CeNi2Al3 (space group #191) by r2SCAN → compression modulus 115 GPa
Rb2AuBi (space group #63) by r²SCAN+rVV10 → compression modulus 17 GPa
Sc6Ir2O (space group P21/c) by r2SCAN → compression modulus 96 GPa
Pb3Ge10Te10S3 (space group R3) by r²SCAN+rVV10 → compression modulus 33 GPa
ScMgZrZn (space group P4mm) by r2SCAN → compression modulus 71 GPa
Ba3Lu2O6 (space group I4/mmm) by PBEsol → compression modulus 97 GPa
CuMg14FeO16 (space group #47) by r²SCAN+U → compression modulus 168 GPa
Mn2Pd9Sb (space group #123) by r2SCAN → compression modulus 162 GPa
InAl4As4Sb (space group #44) by PET-OMAD-S (machine-learned potential) → compression modulus 60 GPa
CsCl-type TiNi by LDA → compression modulus 191 GPa; vs expt.: bulk modulus 140 GPa (B2)
Ge3Sn6C (space group R3m) by PET-OMAD-S (machine-learned potential) → compression modulus 53 GPa
ordered Ba0.75Sr0.25Zn2 (space group #156) by r2SCAN → compression modulus 34 GPa
CaYO2(O2) (space group Cm) by r2SCAN → compression modulus 86 GPa
Lu2YAlO6 (space group R-3) by PET-MAD-S 1.6+D3(BJ) (machine-learned potential) → compression modulus 145 GPa
Nb5Ru3 (space group #229) by r2SCAN → compression modulus 234 GPa
Bi4GeTe6S (space group #164) by r²SCAN+rVV10 → compression modulus 32 GPa
Mg4VO5 (space group #87) by r²SCAN+U → compression modulus 171 GPa
Rb2CdTiO4 (space group #82) by MACE-MPA-0 (machine-learned potential) → compression modulus 42 GPa
C4H6Cl4N2Te (space group #2) by r²SCAN+rVV10 → compression modulus 11 GPa
Ti2Mo5 (space group #166) by MACE-MPA-0 (machine-learned potential) → compression modulus 224 GPa
Ba2Mg3CdGe4 (space group #21) by r2SCAN → compression modulus 49 GPa
AgMoTeO6 (space group #163) by r2SCAN → compression modulus 79 GPa
InRh4Te8 (space group #216) by r²SCAN+rVV10 → compression modulus 55 GPa
Nb3Mo7 (space group #12) by PET-MAD-S 1.6 (machine-learned potential) → compression modulus 159 GPa